First-principles data

- Sr₂MgBi₂ in Cmc2₁, #36: r2SCAN and r2SCAN+rVV10 (remark: signs depend on the cell's orientation) electrons' part of the Pockels coefficient (r23) 0.88 pm/V, electrons' part of the Pockels coefficient (r42) 0.87 pm/V, electrons' part of the Pockels coefficient (r33) 1.04 pm/V, electrons' part of the Pockels coefficient (r13) -0.27 pm/V, electrons' part of the Pockels coefficient (r51) -0.28 pm/V
- ScSe₂ in C2/m, #12: HSE06+SOC undoped conductivity over relaxation time (600 K) 0.0012 ×10¹⁸ per Ω m s, undoped conductivity over relaxation time (900 K) 0.036 ×10¹⁸ per Ω m s
- Sr₂CoSbO₆ in C2/m, #12: r2SCAN+U energy above hull 5 meV/atom, density 6.06 g/cm³, formation energy with spin-orbit coupling -2.284 eV/atom
- La₅Al₄Br₄ in I4/mcm, #140: r2SCAN+rVV10 elastic constant (C11) 122 GPa, elastic constant (C12) 31.2 GPa, elastic constant (C13) 25.1 GPa, elastic constant (C33) 83.6 GPa, elastic constant (C44) 26.6 GPa, elastic constant (C66) 35.8 GPa
- SrAuZn2Sn in I4mm: r²SCAN field gradient Vzz (Sr) 3.31 ×10²¹ V/m², field gradient's asymmetry (Sr) 0.00, quadrupole coupling size (Sr) 24.4 MHz, highest NQR line (Sr) 4.06 MHz, field gradient Vzz (Zn) -0.79 ×10²¹ V/m², field gradient's asymmetry (Zn) 0.72
- Sc₂TlO₄F in C2/m, #12: GGA-PBEsol mean electron effective mass 0.34 electron masses
- Th₂Re₂Si₂C in C2/m, #12: r2SCAN+SOC (remark: The undoped crystal's own electrons and holes change the coefficient by 10 μV/K or more up to 10²¹ per cm³ at 300 K, up to 10²¹ at 600 K and up to 10²¹ at 900 K, and the second set's often at heavier doping and lower temperature too. Those values, of which some even have their sign reversed, hang on the overlap, and on giving electrons and holes the same relaxation time. r2SCAN can close a real gap. HSE06 gives these bands no gap) undoped conductivity over relaxation time (best conducting, 300 K) 66 ×10¹⁸ per Ω m s, undoped conductivity over relaxation time (best conducting, 600 K) 75 ×10¹⁸ per Ω m s, undoped conductivity over relaxation time (best conducting, 900 K) 84 ×10¹⁸ per Ω m s, undoped conductivity over relaxation time (second, 300 K) 37 ×10¹⁸ per Ω m s, undoped conductivity over relaxation time (second, 600 K) 42 ×10¹⁸ per Ω m s, undoped conductivity over relaxation time (second, 900 K) 48 ×10¹⁸ per Ω m s
- (110)-oriented B2 ScZn surface in Pm-3m, #221, 9.3 Å thick film: DFT-LDA work function 3.3 eV
- Al₂P₂Se₆ in R3, #146: HSE computed band gap 1.1 eV
- 6H-SrIrO₃: r²SCAN nearest neighbours (Ir–O) 1.98 Å, nearest neighbours (Sr–O) 2.45 Å
- CaScMg₂Au₄ in R-3m, #166: r²SCAN colour CIELAB (L*) 85, colour CIELAB (a*) 0.00, colour CIELAB (b*) 13, colour CIELAB (C*) 13
- TlYZnS3 in Cmcm: r²SCAN mean electron effective mass 0.82 electron masses
- HfTaAlC in P-6m2, #187: r²SCAN mean interband ε2 from 800 to 2500 nm 28
- FeCu₈ in I4/mmm, #139: r²SCAN formation energy 0.1 eV per atom
- LiSi₃B₂ in Cm, #8: r²SCAN shear modulus 54 GPa, Young's modulus 139 GPa
- K₃(BF₄)F₂ in Cmc2₁, #36: r²SCAN energy above hull 62 meV/atom, cohesive energy 4.46 eV/atom, density 2.42 g/cm³